Computed values

Ag2Al9Ca3 [Immm, #71]; r2SCAN; ρ × λ (worst axis): 42.7 ×10⁻¹⁶ Ω m²
Au4BaIn [C2/m, #12]; r2SCAN; ρ × λ (worst axis): 29.5 ×10⁻¹⁶ Ω m²
BGe2Ru2Y [P4/mmm, #123]; r2SCAN; ρ × λ (worst axis): 18.8 ×10⁻¹⁶ Ω m²
NiPTa4 [P4/mcc, #124]; r2SCAN; ρ × λ (worst axis): 22.6 ×10⁻¹⁶ Ω m²
Pt2PTe2 [P63/mmc]; r2SCAN+rVV10; ρ × λ (worst axis): 16.1 ×10⁻¹⁶ Ω m²
PtSe2Te3Y6 [C2/m, #12]; r2SCAN+rVV10; ρ × λ (worst axis): 46.3 ×10⁻¹⁶ Ω m²; charge-current spin polarization P_j: -4 %
CoGaLa2 [Cmcm, #63]; r2SCAN; ρ × λ (worst axis): 24.9 ×10⁻¹⁶ Ω m²
Al2MgPd [Pnma, #62]; r2SCAN; ρ × λ (worst axis): 37.2 ×10⁻¹⁶ Ω m²
ZrNiCu [I4mm]; r2SCAN; ρ × λ (worst axis): 16.9 ×10⁻¹⁶ Ω m²
Ag2S4SnY [P2/m, #10]; r2SCAN; ρ × λ (worst axis): 54.6 ×10⁻¹⁶ Ω m²
Ba3BiSn4 [I4/mcm, #140]; r2SCAN; ρ × λ (worst axis): 64.9 ×10⁻¹⁶ Ω m²
Cs5Hg19 [I4/m]; r2SCAN; ρ × λ (worst axis): 72.5 ×10⁻¹⁶ Ω m²